Calculated properties

intermetallic HfTi2Sn (Cmcm, No. 63) by DFT-r2SCAN → D(EF) 0.51 per eV per atom
intermetallic ScCo2Al (P4/mmm, No. 123) by DFT-r2SCAN → D(EF) 0.43 per eV per atom
silver tantalum sulfide (AgTa4S8) (P63/mmc, No. 194) by DFT-r2SCAN → D(EF) 0.40 per eV per atom
intermetallic Sc6MgPd5 (Immm, No. 71) by DFT-r2SCAN → D(EF) 0.68 per eV per atom
MgMn5S8 (I-4m2) by DFT-r2SCAN → D(EF) 0.31 per eV per atom
Pu3Br3F5 (P-62m, No. 189) by r2SCAN+U → D(EF) 0.89 per eV per atom
Ag2Zn (P-62m) by DFT-r2SCAN → D(EF) 0.26 per eV per atom
intermetallic Ti2FePd9 (P4/mmm, No. 123) by DFT-r2SCAN → D(EF) 0.26 per eV per atom
Ti3Te2 (I4/mmm) by r2SCAN+rVV10 → D(EF) 0.68 per eV per atom
manganese rhodium silicide (MnRhSi) (P-62m, No. 189) by DFT-r2SCAN → D(EF) 0.25 per eV per atom
intermetallic HfPd2Zn3 (P4mm, No. 99) by DFT-r2SCAN → D(EF) 0.44 per eV per atom
intermetallic Sc5Zr3 (Pmm2, No. 25) by DFT-r2SCAN → D(EF) 0.94 per eV per atom
intermetallic Mo2Co3Rh3 (Pm, No. 6) by DFT-r2SCAN → D(EF) 0.61 per eV per atom
potassium copper uranium sulfide (K2Cu3US5) (Cmcm, No. 63) by DFT-r2SCAN → D(EF) 0.30 per eV per atom
intermetallic SrScAl4 (F-43m, No. 216) by DFT-r2SCAN → D(EF) 0.51 per eV per atom
intermetallic La2Ni3 (Cmce, No. 64) by DFT-r2SCAN → D(EF) 0.84 per eV per atom
intermetallic Y4MgSn4 (Pnma, No. 62) by DFT-r2SCAN → D(EF) 0.50 per eV per atom
intermetallic Ba8RhPt2Ag (P2/m, No. 10) by DFT-r2SCAN → D(EF) 0.35 per eV per atom
scandium aluminum germanide (Sc11Al2Ge8) (I4/mmm, No. 139) by DFT-r2SCAN → D(EF) 0.59 per eV per atom
manganese palladium telluride (Mn2PdTe6) (P-31m, No. 162) by r2SCAN+rVV10 → D(EF) 0.39 per eV per atom
Mn2Ni9In (P4/mmm) by DFT-r2SCAN → D(EF) 0.54 per eV per atom
Sc4GeAs2S (P2/m, No. 10) by DFT-r2SCAN → D(EF) 0.15 per eV per atom
YNi3Zn2 (Cmmm) by DFT-r2SCAN → D(EF) 0.71 per eV per atom
Rb2Cu2Cl5 (Ima2) by r2SCAN+U+rVV10 → D(EF) 0.26 per eV per atom
intermetallic La3CuZn2 (P4/mmm, No. 123) by DFT-r2SCAN → D(EF) 0.96 per eV per atom
lanthanum gold arsenide (LaAu2As2) (I4/mmm, No. 139) by DFT-r2SCAN → D(EF) 0.41 per eV per atom
intermetallic TaV2Ga2 (P4/mbm, No. 127) by DFT-r2SCAN → D(EF) 0.39 per eV per atom
nickel palladium arsenide (Ni2PdAs) (Cmcm, No. 63) by DFT-r2SCAN → D(EF) 0.47 per eV per atom
intermetallic Ba4PdBi8 (Pmm2, No. 25) by r2SCAN+rVV10 → D(EF) 0.39 per eV per atom
scandium rhodium silicide (Sc2RhSi2) (P4/mbm, No. 127) by DFT-r2SCAN → D(EF) 0.57 per eV per atom
Ba2Pt4InSb3 (P-4m2) by DFT-r2SCAN → D(EF) 0.54 per eV per atom
ytterbium zirconium sulfide (YbZr4S8) (R-3m, No. 166) by DFT-r2SCAN → D(EF) 0.39 per eV per atom